Simulation summary

With r²SCAN, we obtain for TaW2 in P-3m1 a crystal density of 18.45 g/cm3, an E_compound − E_competing phases of 34 meV atom⁻¹, a cohesive energy per atom of 8.05 eV/atom and a density of states at the Fermi level of 0.40 per eV per atom.
Calculations on BiBr3 in P21/c, #14 with r2SCAN+D4 yield a calculated smallest direct gap of 2.94 eV.
Calculations on NbW3 in Pm-3m, #221 with PET-OMat-S (machine-learned potential) yield a volume per atom of 17.1 Å³ per atom.
Calculations on B2H3Nb3 in Pmmn, #59 with r²SCAN yield a magnetic moment per atom of 0.00 Bohr magnetons per atom.